Formula; Symmetry; Case; Method; Remark; Result
CsLiCeBr6; P-31c; -; r2SCAN+rVV10; -; "field gradient Vzz (Cs) -5.19 ×10²¹ V/m²; field gradient's asymmetry (Cs) 0.00; quadrupole coupling size (Cs) 0.431 MHz; highest NQR line (Cs) 0.092 MHz; field gradient Vzz (Li) -0.009 ×10²¹ V/m²; field gradient's asymmetry (Li) 0.00"
YLu2; P6/mmm; -; DFT (r2SCAN); -; net magnetic moment 0.00 μB/atom
WNa6P4; P6_3mc; valence-band holes; HSE06 with spin–orbit coupling; -; "Seebeck coefficient at 900 K (doping 1e+18 per cm³) 806 μV/K; Seebeck coefficient at 900 K (doping 1e+19 per cm³) 608 μV/K; Seebeck coefficient at 900 K (doping 1e+20 per cm³) 410 μV/K; Seebeck coefficient at 900 K (doping 1e+21 per cm³) 215 μV/K"
Ru2PdO6; P321; -; DFT (r2SCAN); -; net magnetic moment 0.00 μB/atom
rucklidgeite (Bi2PbTe4); -; (0001) surface plane, terminated by Te over Bi, from the bulk band edges; hybrid DFT (HSE06); -; surface electron affinity 4.30 eV
RhScB4; Cmmm; -; DFT (r2SCAN); -; "unscreened plasma energy of free electrons 3.87 eV; least unscreened plasma energy over polarisations 3.37 eV; lowest plasmon 22.27 eV; sunlight absorbed by an opaque piece 51 %; daylight through a 10 nm film 24 %; width of hyperbolic range 0.00 eV"
SnNi2Zr2; P4_2/mnm; 119Sn Mössbauer spectroscopy; DFT (r2SCAN); -; "isomer shift against CaSnO3 or SnO2 (Sn) 1.53 mm/s; quadrupole splitting (Sn) -0.98 mm/s; field gradient Vzz (Sn) 11.8 ×10²¹ V/m²; field gradient's asymmetry (Sn) 0.00"
CeAl2CmO6; Imm2; -; r2SCAN+U; -; "field gradient Vzz (Al) -0.128 ×10²¹ V/m²; field gradient's asymmetry (Al) 0.06; quadrupole coupling size (Al) 0.452 MHz; highest NQR line (Al) 0.136 MHz"
BiSbSTe2; Cm; -2% uniaxial strain along [010]; PET-OMAD-S+D3(BJ) (machine-learned potential); -; "energy relative to the unstrained cell 1.492 meV/atom; uniaxial stress, positive in tension -0.868 GPa"
La2ZnSnBi3; P-4m2; -; r2SCAN+rVV10; -; "interband ε2 (0.5 eV) 64; interband ε2 (0.75 eV) 33; interband ε2 (1 eV) 22; interband ε2 (1.25 eV) 13; interband ε2 (1.5 eV) 11; interband ε2 (2 eV) 14"
NpBr4; I4_1/amd; -; hybrid DFT (HSE06); -; largest spin moment on one atom 3.017 μB
Ge2TeSe; Pm; -; HSE06 with spin–orbit coupling; -; "undoped Seebeck coefficient (best conducting, 300 K) 100 μV/K; undoped Seebeck coefficient (best conducting, 600 K) 136 μV/K; undoped Seebeck coefficient (best conducting, 900 K) 133 μV/K; undoped Seebeck coefficient (second, 300 K) -131 μV/K; undoped Seebeck coefficient (second, 600 K) 56 μV/K; undoped Seebeck coefficient (second, 900 K) 11 μV/K"
In5PtY; P4/mmm; -; DFT (r2SCAN); -; "mean Bader charge (Y) 1.49 e; mean Bader charge (Pt) -1.33 e; mean Bader charge (In) -0.03 e"
Mo2ScAgO8; P-3m1; CB electrons; r2SCAN with spin–orbit coupling; -; "highest power factor over relaxation time (300 K) 21 ×10¹⁰ W/(m K² s); highest power factor over relaxation time (600 K) 40 ×10¹⁰ W/(m K² s); highest power factor over relaxation time (900 K) 45 ×10¹⁰ W/(m K² s)"
Ca3GaP3; Pnma; -; DFT (r2SCAN); -; "nearest neighbours (Ga–P) 2.42 Å; nearest neighbours (Ca–P) 2.82 Å"
Mg2CdZn2Te5; I-4m2; Al on Zn's site, in the growth that favours it most; r2SCAN+rVV10 with HSE06 band edges; further charges may be stable; formation energy with Fermi level in mid gap 0.08 eV